With r²SCAN+rVV10, we obtain for the Bi₁₅GdSSe₁₆Te₁₅ (1-20) surface in P1, no. 1 a surface formation energy of 0.34 J/m^2.

With r²SCAN+rVV10, we obtain for the CaF₁₂P₂ (001) surface in P-4m2, no. 115 a surface formation energy of 0.08 J/m^2.

Calculations on the (001) surface of ZrPt in Cmcm (ending in ZrPt over ZrPt) with DFT-r2SCAN yield a surface formation energy of 2.06 J/m^2.

With DFT-PBEsol, we obtain for the AuPtW (100) surface in P4/nmm, no. 129 (d_slab = 9.7 Å) a surface formation energy of 2.39 J/m^2.

Calculations on the scheelite-type O₄RbRe (001) surface (d_slab = 9.7 Å) with DFT-PBEsol yield a surface formation energy of 0.14 J/m^2.

With HSE03, we obtain for the (100) surface of Au6Ag2Zn3 in C2/m (9.2 Å film) (remark: doubtful: it includes the strain energy of another functional's geometry) a surface formation energy of 0.98 J/m^2.

With DFT-r2SCAN, we obtain for the (10-11) surface of Ba2Cu3Si in P6/mmm a surface formation energy of 0.71 J/m^2.

With DFT-r2SCAN, we obtain for the FeGa₂Mn (213) surface in I4/mmm, no. 139 a surface formation energy of 1.47 J/m^2.